At the r2SCAN+U level, SnV6O12 (P-1) (temperature: 300) (remark: without scattering by spins) shows a lattice thermal conductivity in its best direction at 300 K by the Boltzmann equation in r2SCAN+U of 5.17 W/(m K), a mean lattice thermal conductivity with one isotope of each element at 300 K by the Boltzmann equation in r2SCAN+U of 4.71 W/(m K), a lattice thermal conductivity along a at 300 K by the Boltzmann equation in r2SCAN+U of 4.51 W/(m K), a lattice thermal conductivity along b at 300 K by the Boltzmann equation in r2SCAN+U of 5.04 W/(m K) and a lattice thermal conductivity along c at 300 K by the Boltzmann equation in r2SCAN+U of 4.36 W/(m K).